According to rVV10, ordered GaSe₀.₅S₀.₅ (space group No. 160) (ε_[11̄00] = +1%, uniaxial) has a softest optical mode frequency at q = 0 (negative if unstable) of 20.75 cm⁻¹. According to optPBE-vdW, As substituting for O (1-fold site) in a sheet of ZrW2O8 (1 in 24) (remark: doubtful) has an ionisation energy of 6.7 eV. According to r2SCAN, Ti4Si2CN (space group P-3m1) has an a of 3.011 angstrom, a c lattice constant of 12.79 angstrom, a D_calc of 4.526 g/cm^3 and an average nearest-neighbor distance ⟨d_NN⟩ of 2.239 angstrom. At the r2SCAN level, BaRhPtSn₂ (space group No. 129) shows a size of the spin moment per rhodium atom with spin-orbit interaction included of 0.15 Bohr magnetons and a net spin moment with SOC of 0.17 μB per formula unit. At the the study of adsorption in HSE06+D4 (starting from r2SCAN's structures) level, the (110) surface of Ba2ZnUO6 (space group Fm-3m) shows a H adsorption energy (HSE06+D4) of -0.88 eV. According to r2SCAN, SrCu₄AsP₂ (space group No. 123) has a real part of the dielectric function at 633 nm of 6.6 and an imaginary part of the relative permittivity at 633 nm of 8.8. According to HSE06, Sc₅FeS₆ (space group No. 162) (remark: not the ground state) has a calculated VBM–CBM gap of 0.0 eV. At the r2SCAN+rVV10 shifted to the HSE06 gap level, KTmCl₄ (space group No. 15) shows a refractive index in the long-wavelength limit of 1.63, a high-frequency dielectric constant of 2.65, a n at 589 nm of 1.65, a long-wavelength birefringence of 0.021, a Δn at 589 nm of 0.022 and an Abbe number of 44. According to r2SCAN, largely disordered BeTi on amorphous HfO2 with 2 O/nm² between them (remark: a learned potential made the glass; this method failed its lab check) has a gate electrode EWF of 3.648 eV. At the r2SCAN level, Ba₃PdSn₂O₉ (space group No. 164) (300 K) shows a cubic anharmonicity of the forces at classical thermal amplitudes as a percentage of the harmonic term of 17, a percentage contribution of four-phonon processes to the scattering of heat-carrying phonons of 19 and a percentage contribution of tunneling to thermal conductivity of 24. According to r2SCAN, Zr₂PtH₂ (space group No. 139) has a softest optical mode frequency at q = 0 (negative if unstable) of 111.3 cm⁻¹. At the HSE06 level, C on Si's site next to O on C's site in 4H-SiC (space group P63mc) shows a μ_spin(q = +2) of 0 Bohr magnetons, a μ_spin(q = +1) of 1 Bohr magnetons and a μ_spin(q = 0) of 0 Bohr magnetons. According to rVV10, CH₃Cl (space group No. 14) has a calculated VBM–CBM gap of 5.1 eV. According to r2SCAN with HSE06 band edges, Si on Al's site in CaAl4S7 (space group Pmn21) (site 4b at 0.12 0.65 0.22, in the growth that favours it most) has an energy of defect formation with the Fermi level at the gap centre of 0.34 eV. According to HSE06, Fr₂PdH₆ (space group No. 225) (at 3 GPa) has a calculated VBM–CBM gap of 4.2 eV. In experiments on CaCrO4 (I41/amd), the formation enthalpy is -1379 kJ/mol (tetragonal). At the HSE06 level, chromatite (CaCrO₄) shows an enthalpy of formation of -2.2 eV per atom. At the PBEsol level, Lu3NbO7 (space group Pnma) shows a polycrystalline shear wave velocity of 3.016 km/s and a Debye temperature from elastic constants of 430.4 K. According to r2SCAN, YNbO₄ (space group No. 13) (300 K) has a lattice thermal conductivity (κ_l) along [100] of 7.1 W/mK, a lattice thermal conductivity along the b axis of 5.5 W/mK and a lattice thermal conductivity along the c axis of 7.3 W/mK. At the r2SCAN+U level, Na₂UO₂(BO₃) (space group No. 63) shows a largest sphere-integrated spin magnetic moment of 0.78 Bohr magnetons. At the r2SCAN with spin–orbit coupling level, CsSbO(OH)4 (space group P-1) shows a spin-orbit-induced spin splitting in the valence band of 0.00 meV, a valence-band linear Rashba/Dresselhaus spin-splitting coefficient of 0.00 eV Å, a conduction-band spin splitting Δ_c of 0.00 meV and a CB spin-splitting coefficient α of 0.00 eV Å. According to r2SCAN, Sr₂PtTiO₆ (space group No. 14) (600 K) has a lattice thermal conductivity (κ_l) along [100] of 2.3 W/mK, a lattice thermal conductivity along the b axis of 2.3 W/mK and a lattice thermal conductivity along the c axis of 2.0 W/mK. At the r2SCAN level, Cs₂Rb₂AgAu₃S₂Se₂ (space group No. 1) shows an energy of mixing ΔE_mix (reference states: CsRbAg₂SSe and CsRbAu₂SSe, both in space group Amm2) of -5.429 meV per atom. According to r2SCAN, Ba₂In₇Si (space group No. 115) has an interband ε_2 at 3 eV of 14 and an interband ε_2 at 5 eV of 4.3. At the r2SCAN level, Ni4RhAl5 (space group P4/mmm) shows a wavelength at the reflectance minimum of 570 nm and a reflectance at the dip of 36 %.